We ran r2SCAN+U+rVV10 on Co3Tl2Br8 (space group #12) and found that its conventional cell volume is 770.9 Å³ and its number of atoms in the cell is 26.

We ran r2SCAN+rVV10 on FrY5S8 (space group C2/m) and found that its volume of the unit cell (28 atoms) is 759.1 Å³.

We ran SevenNet-l3i5 (machine-learned potential) on AlBi2ScO6 (space group #146) and found that its cell volume (hexagonal axes, Z = 3) is 379.6 Å³ and its volume per atom is 12.65 Å³.

When GaCuSr2O3S (space group #129) is calculated with r²SCAN, the unit-cell volume is 234.4 Å³ and the number of atoms in the cell is 16.

When Cu2ZnSiTe3S (space group #7) is calculated with r²SCAN, the volume of the unit cell (Z = 2) is 386.9 Å³ and the volume per atom is 24.18 Å³.

When In2Ga2SeTe3 (space group Pmm2) is calculated with MACE-MPA-0 (machine-learned potential), the conventional cell volume (8 atoms) is 219.5 Å³.

We ran r2SCAN+rVV10 on SeO2 (space group P42/mbc) and found that its unit cell volume (24 atoms) is 347.5 Å³.

When GaAg2Sr2 (space group #15) is calculated with PET-MAD-S 1.6 (machine-learned potential), the volume of the unit cell (Z = 4) is 533.2 Å³ and the volume per atom is 26.66 Å³.

We ran r²SCAN on Tb3Te4 (space group Pbam) and found that its cell volume (Z = 2) is 481.5 Å³.

When Sn2SSe (space group #166) is calculated with GGA-PBE, the conventional cell volume (hexagonal axes) is 316.7 Å³ and the number of formula units Z is 3.

We ran r²SCAN on Y2ScGaN4 (space group Cm) and found that its unit cell volume is 204.9 Å³, its number of formula units Z is 2 and its volume per atom is 12.81 Å³.

We ran r2SCAN+rVV10 on SrBa4O5 (space group #166) and found that its unit cell volume (hexagonal axes) is 604.8 Å³ and its number of formula units Z is 3.

We ran GGA-PBE on VRbO2 (space group #122) and found that its unit-cell volume is 278.4 Å³ and its number of formula units Z is 4.

When PbNiPtCd (space group #216) is calculated with HSE06, the cell volume (16 atoms) is 280.0 Å³ and the volume per atom is 17.50 Å³.

We ran PET-OMat-S (machine-learned potential) on NaCP (space group #9) and found that its unit cell volume is 282.2 Å³, its number of atoms in the cell is 12 and its volume per atom is 23.51 Å³.

When V2BeO6 (space group #2) is calculated with r2SCAN+U, the unit-cell volume is 268.7 Å³ and the number of formula units Z is 2.

When SnHf2Mg2O8 (space group #12) is calculated with SevenNet-0 (machine-learned potential), the unit cell volume is 336.4 Å³ and the number of formula units Z is 2.

When GaInSe2 (space group #160) is calculated with rVV10, the volume of the conventional unit cell (hexagonal axes) is 336.2 Å³ and the number of formula units Z is 3.

We ran LDA on Si4GeC3 (space group #215) and found that its volume of the unit cell (8 atoms) is 98.60 Å³ and its volume per atom is 12.33 Å³.

When AuAgY2Sr2Se2Te4 (space group #38) is calculated with vdW-DF3-opt1, the cell volume V (24 atoms) is 663.2 Å³ and the volume per atom is 27.64 Å³.

We ran r²SCAN on CuAu-I ordered InGaAs2 (space group P-4m2) and found that its cell volume V is 102.1 Å³, its number of atoms in the cell is 4 and its volume per atom is 25.54 Å³.

When AlBr2I (space group P-1) is calculated with HSE06+D3, the volume of the conventional unit cell (8 atoms) is 324.8 Å³.

We ran PBE0 on barium magnesium tetrafluoride (BaMgF4) (space group #36) and found that its volume of the unit cell (Z = 4) is 354.0 Å³.

When ZnCu2SiTe4 (space group #82) is calculated with r2SCAN+rVV10, the unit cell volume is 418.7 Å³, the number of atoms in the cell is 16 and the volume per atom is 26.17 Å³.

When GaAlNP (space group P3m1) is calculated with GGA-PBEsol, the volume of the unit cell is 60.11 Å³ and the number of formula units Z is 1.

When Sc4Ni2RhIn (space group R-3m) is calculated with r²SCAN, the unit cell volume (hexagonal axes, Z = 3) is 422.9 Å³.

When VFeBr6 (space group R3) is calculated with rev-vdW-DF2 (remark: not the ground state), the volume of the conventional unit cell (hexagonal axes, Z = 3) is 633.2 Å³.

We ran GGA-PBEsol on MgAgAs-type SnAuLu and found that its unit cell volume (Z = 4) is 282.0 Å³.

When tetragonal zinc(II) fluoride is calculated with r2SCAN0, the volume of the unit cell is 68.04 Å³ and the number of atoms in the cell is 6.

We ran PBEsol+D3(BJ) on NaH (space group Fm-3m) and found that its unit cell volume (8 atoms) is 103.2 Å³ and its volume per atom is 12.89 Å³.

When NbTiSe (space group #129) is calculated with r2SCAN+D3(BJ), the conventional cell volume (Z = 2) is 109.3 Å³.

When CuIrO4 (space group #109) is calculated with GGA-PBEsol, the unit-cell volume is 242.5 Å³, the number of atoms in the cell is 24 and the volume per atom is 10.10 Å³.